* beryllium sulphide [P42/mnm]: r²SCAN √⟨u_c²⟩ of Be at 298 K 0.083 Å, 298 K rms displacement ⟨u_⊥c²⟩^(1/2) of beryllium atoms 0.092 Å, √⟨u_c²⟩ of S at 298 K 0.071 Å, 298 K rms displacement ⟨u_⊥c²⟩^(1/2) of sulfur atoms 0.078 Å
* mawsonite (SnFe2Cu6S8): r²SCAN √⟨u_c²⟩ of S at 298 K 0.092 Å, 298 K rms displacement ⟨u_⊥c²⟩^(1/2) of sulfur atoms 0.095 Å
* CuEr2B4O10 [P21/c]: r²SCAN rms displacement of Er along the a axis at 298 K 0.062 Å, r.m.s. amplitude of vibration of erbium parallel to the b axis at 298 K 0.056 Å, √⟨u_c²⟩ of Er at 298 K 0.054 Å, rms displacement of Cu along the a axis at 298 K 0.058 Å, r.m.s. amplitude of vibration of copper parallel to the b axis at 298 K 0.082 Å, √⟨u_c²⟩ of Cu at 298 K 0.057 Å
* IrSi3As2 [P1]: r²SCAN rms displacement of As along the a axis at 298 K 0.068 Å, r.m.s. amplitude of vibration of arsenic parallel to the b axis at 298 K 0.066 Å, √⟨u_c²⟩ of As at 298 K 0.068 Å
* Ca2PO4Cl [Pbcm]: r²SCAN rms displacement of Ca along the a axis at 298 K 0.090 Å, r.m.s. amplitude of vibration of calcium parallel to the b axis at 298 K 0.079 Å, √⟨u_c²⟩ of Ca at 298 K 0.087 Å, rms displacement of P along the a axis at 298 K 0.067 Å, r.m.s. amplitude of vibration of phosphorus parallel to the b axis at 298 K 0.067 Å, √⟨u_c²⟩ of P at 298 K 0.070 Å
* CuLaSe2 [P2/m]: r²SCAN+rVV10 rms displacement of Se along the a axis at 298 K 0.095 Å, r.m.s. amplitude of vibration of selenium parallel to the b axis at 298 K 0.098 Å, √⟨u_c²⟩ of Se at 298 K 0.103 Å
* α-terbium sesquisulfide: r²SCAN rms displacement of Tb along the a axis at 298 K 0.085 Å, r.m.s. amplitude of vibration of terbium parallel to the b axis at 298 K 0.072 Å, √⟨u_c²⟩ of Tb at 298 K 0.084 Å, rms displacement of S along the a axis at 298 K 0.084 Å, r.m.s. amplitude of vibration of sulfur parallel to the b axis at 298 K 0.081 Å, √⟨u_c²⟩ of S at 298 K 0.083 Å
* CuBa2TeO6 [I4/mmm]: r²SCAN √⟨u_c²⟩ of O at 298 K 0.103 Å, 298 K rms displacement ⟨u_⊥c²⟩^(1/2) of oxygen atoms 0.091 Å